Computed values

## AlBiS$_3$ (#14)
r2SCAN+SOC results
900 K conductivity-to-relaxation-time ratio (undoped): 6.9e-05 ×10¹⁸ per Ω m s

## MoSe$_4$W (#164)
HSE06+SOC results
σ$_{aa}$/τ at zero doping and T = 900 K: 0.0056 ×10¹⁸ per Ω m s

## SrCu4As2 (R-3m)
r2SCAN+SOC results
remark: The undoped crystal's own electrons and holes change the coefficient by 10 μV/K or more up to 10²¹ per cm³ at 300 K, up to 10²¹ at 600 K and up to 10²¹ at 900 K, and the second set's often at heavier doping and lower temperature too. Those values, of which some even have their sign reversed, hang on the overlap, and on giving electrons and holes the same relaxation time. r2SCAN can close a real gap. HSE06 gives these bands no gap
300 K conductivity-to-relaxation-time ratio (undoped): 170 ×10¹⁸ per Ω m s
600 K conductivity-to-relaxation-time ratio (undoped): 170 ×10¹⁸ per Ω m s
900 K conductivity-to-relaxation-time ratio (undoped): 170 ×10¹⁸ per Ω m s

## As$_4$Ca$_3$In$_2$ (#58)
r2SCAN+SOC results
remark: The undoped crystal's own electrons and holes change the coefficient by 10 μV/K or more up to 10¹⁸ per cm³ at 900 K, and the second set's often at heavier doping and lower temperature too. Those values hang on the gap, and on giving electrons and holes the same relaxation time. r2SCAN usually makes a gap too narrow. HSE06 gives these bands a gap of 0.82 eV
intrinsic c-axis conductivity per unit relaxation time (σ$_c$/τ) at T = 300 K: 2.9e-06 ×10¹⁸ per Ω m s
intrinsic c-axis conductivity per unit relaxation time (σ$_c$/τ) at T = 600 K: 0.0046 ×10¹⁸ per Ω m s
intrinsic c-axis conductivity per unit relaxation time (σ$_c$/τ) at T = 900 K: 0.085 ×10¹⁸ per Ω m s

## CdSSeZn (#156)
r2SCAN+SOC results
remark: The undoped crystal's own electrons and holes change the coefficient by 10 μV/K or more up to 10¹⁸ per cm³ at 900 K, and the second set's often at heavier doping and lower temperature too. Those values hang on the gap, and on giving electrons and holes the same relaxation time. r2SCAN usually makes a gap too narrow. HSE06 gives these bands a gap of 1.53 eV
600 K conductivity-to-relaxation-time ratio (undoped): 0.00015 ×10¹⁸ per Ω m s
900 K conductivity-to-relaxation-time ratio (undoped): 0.0080 ×10¹⁸ per Ω m s

## NdAgPb (P63mc)
r2SCAN+SOC results
remark: The undoped crystal's own electrons and holes change the coefficient by 10 μV/K or more up to 10²⁰ per cm³ at 300 K, up to 10²⁰ at 600 K and up to 10²⁰ at 900 K, and the second set's often at heavier doping and lower temperature too. Those values, of which some even have their sign reversed, hang on the overlap, and on giving electrons and holes the same relaxation time. r2SCAN can close a real gap. In the DFT code and without spin-orbit coupling, HSE06 gives these bands no gap
σ$_{aa}$/τ at zero doping and T = 300 K: 55 ×10¹⁸ per Ω m s
σ$_{aa}$/τ at zero doping and T = 600 K: 55 ×10¹⁸ per Ω m s
σ$_{aa}$/τ at zero doping and T = 900 K: 56 ×10¹⁸ per Ω m s
intrinsic c-axis conductivity per unit relaxation time (σ$_c$/τ) at T = 300 K: 21 ×10¹⁸ per Ω m s
intrinsic c-axis conductivity per unit relaxation time (σ$_c$/τ) at T = 600 K: 23 ×10¹⁸ per Ω m s
intrinsic c-axis conductivity per unit relaxation time (σ$_c$/τ) at T = 900 K: 27 ×10¹⁸ per Ω m s

## AgBiOS (P4/nmm)
HSE06+SOC results
600 K conductivity-to-relaxation-time ratio (undoped): 0.00013 ×10¹⁸ per Ω m s
900 K conductivity-to-relaxation-time ratio (undoped): 0.0089 ×10¹⁸ per Ω m s

## CaN$_2$Zr (#166)
HSE06+SOC results
σ$_{aa}$/τ at zero doping and T = 900 K: 0.0019 ×10¹⁸ per Ω m s
intrinsic c-axis conductivity per unit relaxation time (σ$_c$/τ) at T = 900 K: 0.0015 ×10¹⁸ per Ω m s

## InSr (#43)
HSE06+SOC results
intrinsic c-axis conductivity per unit relaxation time (σ$_c$/τ) at T = 300 K: 9.4 ×10¹⁸ per Ω m s
intrinsic c-axis conductivity per unit relaxation time (σ$_c$/τ) at T = 600 K: 13 ×10¹⁸ per Ω m s
intrinsic c-axis conductivity per unit relaxation time (σ$_c$/τ) at T = 900 K: 20 ×10¹⁸ per Ω m s

## rocksalt PTm
r2SCAN+SOC results
remark: The undoped crystal's own electrons and holes change the coefficient by 10 μV/K or more up to 10²¹ per cm³ at 300 K, up to 10²¹ at 600 K and up to 10²¹ at 900 K, and the second set's often at heavier doping and lower temperature too. Those values, of which some even have their sign reversed, hang on the overlap, and on giving electrons and holes the same relaxation time. r2SCAN can close a real gap. In the DFT code and without spin-orbit coupling, HSE06 gives these bands no gap
300 K conductivity-to-relaxation-time ratio (undoped): 83 ×10¹⁸ per Ω m s
600 K conductivity-to-relaxation-time ratio (undoped): 85 ×10¹⁸ per Ω m s
900 K conductivity-to-relaxation-time ratio (undoped): 88 ×10¹⁸ per Ω m s

## KSmTe$_2$ (#166)
r2SCAN+SOC results
600 K conductivity-to-relaxation-time ratio (undoped): 4.1e-05 ×10¹⁸ per Ω m s
900 K conductivity-to-relaxation-time ratio (undoped): 0.0041 ×10¹⁸ per Ω m s

## Cu$_2$HgSe$_2$SiTe$_2$ (#5)
r2SCAN+SOC results
remark: The undoped crystal's own electrons and holes change the coefficient by 10 μV/K or more up to 10¹⁹ per cm³ at 600 K and up to 10²⁰ at 900 K, and the second set's often at heavier doping and lower temperature too. Those values, of which some even have their sign reversed, hang on the gap, and on giving electrons and holes the same relaxation time. r2SCAN usually makes a gap too narrow. HSE06 gives these bands a gap of 0.76 eV
300 K conductivity-to-relaxation-time ratio (undoped): 0.019 ×10¹⁸ per Ω m s
600 K conductivity-to-relaxation-time ratio (undoped): 0.35 ×10¹⁸ per Ω m s
900 K conductivity-to-relaxation-time ratio (undoped): 1.4 ×10¹⁸ per Ω m s

## GeLiPr (#189)
r2SCAN+SOC results
remark: The undoped crystal's own electrons and holes change the coefficient by 10 μV/K or more up to 10²⁰ per cm³ at 300 K, up to 10²⁰ at 600 K and up to 10²¹ at 900 K, and the second set's often at heavier doping and lower temperature too. Those values, of which some even have their sign reversed, hang on the overlap, and on giving electrons and holes the same relaxation time. r2SCAN can close a real gap. In the DFT code and without spin-orbit coupling, HSE06 gives these bands no gap
σ$_{aa}$/τ at zero doping and T = 300 K: 1.9 ×10¹⁸ per Ω m s
σ$_{aa}$/τ at zero doping and T = 600 K: 4.0 ×10¹⁸ per Ω m s
σ$_{aa}$/τ at zero doping and T = 900 K: 6.0 ×10¹⁸ per Ω m s
intrinsic c-axis conductivity per unit relaxation time (σ$_c$/τ) at T = 300 K: 9.9 ×10¹⁸ per Ω m s
intrinsic c-axis conductivity per unit relaxation time (σ$_c$/τ) at T = 600 K: 22 ×10¹⁸ per Ω m s
intrinsic c-axis conductivity per unit relaxation time (σ$_c$/τ) at T = 900 K: 35 ×10¹⁸ per Ω m s

## O$_{12}$PdSr$_4$Ti$_3$ (#2)
r2SCAN+SOC results
remark: The undoped crystal's own electrons and holes change the coefficient by 10 μV/K or more up to 10¹⁹ per cm³ at 900 K, and the second set's often at heavier doping and lower temperature too. Those values hang on the gap, and on giving electrons and holes the same relaxation time. r2SCAN usually makes a gap too narrow
undoped electrical conductivity over relaxation time along the best-conducting direction at 600 K: 0.00048 ×10¹⁸ per Ω m s
undoped electrical conductivity over relaxation time along the best-conducting direction at 900 K: 0.030 ×10¹⁸ per Ω m s
second-largest principal value of intrinsic σ/τ at 600 K: 0.00048 ×10¹⁸ per Ω m s
second-largest principal value of intrinsic σ/τ at 900 K: 0.030 ×10¹⁸ per Ω m s
relaxation-time-normalized conductivity at 600 K (undoped, third-highest principal value): 2e-05 ×10¹⁸ per Ω m s
relaxation-time-normalized conductivity at 900 K (undoped, third-highest principal value): 0.0039 ×10¹⁸ per Ω m s

## CuMgP (#62)
HSE06+SOC results
intrinsic c-axis conductivity per unit relaxation time (σ$_c$/τ) at T = 300 K: 0.00010 ×10¹⁸ per Ω m s
intrinsic c-axis conductivity per unit relaxation time (σ$_c$/τ) at T = 600 K: 0.034 ×10¹⁸ per Ω m s
intrinsic c-axis conductivity per unit relaxation time (σ$_c$/τ) at T = 900 K: 0.31 ×10¹⁸ per Ω m s

## Hf2Ni2GaBi (I-42d)
HSE06+SOC results
300 K conductivity-to-relaxation-time ratio (undoped): 0.00067 ×10¹⁸ per Ω m s
600 K conductivity-to-relaxation-time ratio (undoped): 0.13 ×10¹⁸ per Ω m s
900 K conductivity-to-relaxation-time ratio (undoped): 1.0 ×10¹⁸ per Ω m s

## CaCu$_2$O$_4$ (#88)
r2SCAN+SOC results
remark: The undoped crystal's own electrons and holes change the coefficient by 10 μV/K or more up to 10¹⁸ per cm³ at 600 K and up to 10¹⁹ at 900 K, and the second set's often at heavier doping and lower temperature too. Those values, of which some even have their sign reversed, hang on the gap, and on giving electrons and holes the same relaxation time. r2SCAN usually makes a gap too narrow; The holes are so heavy that they may hop rather than move in bands, which the calculation assumes
σ$_{aa}$/τ at zero doping and T = 600 K: 0.0016 ×10¹⁸ per Ω m s
σ$_{aa}$/τ at zero doping and T = 900 K: 0.050 ×10¹⁸ per Ω m s
intrinsic c-axis conductivity per unit relaxation time (σ$_c$/τ) at T = 600 K: 0.00084 ×10¹⁸ per Ω m s
intrinsic c-axis conductivity per unit relaxation time (σ$_c$/τ) at T = 900 K: 0.032 ×10¹⁸ per Ω m s

## GeIn$_2$Te (#122)
r2SCAN+SOC results
remark: The undoped crystal's own electrons and holes change the coefficient by 10 μV/K or more up to 10¹⁸ per cm³ at 300 K, up to 10¹⁹ at 600 K and up to 10¹⁹ at 900 K, and the second set's often at heavier doping and lower temperature too. Those values, of which some even have their sign reversed, hang on the gap, and on giving electrons and holes the same relaxation time. r2SCAN usually makes a gap too narrow. HSE06 gives these bands a gap of 0.36 eV
σ$_{aa}$/τ at zero doping and T = 300 K: 0.091 ×10¹⁸ per Ω m s
σ$_{aa}$/τ at zero doping and T = 600 K: 0.57 ×10¹⁸ per Ω m s
σ$_{aa}$/τ at zero doping and T = 900 K: 1.3 ×10¹⁸ per Ω m s
intrinsic c-axis conductivity per unit relaxation time (σ$_c$/τ) at T = 300 K: 0.072 ×10¹⁸ per Ω m s
intrinsic c-axis conductivity per unit relaxation time (σ$_c$/τ) at T = 600 K: 0.46 ×10¹⁸ per Ω m s
intrinsic c-axis conductivity per unit relaxation time (σ$_c$/τ) at T = 900 K: 1.1 ×10¹⁸ per Ω m s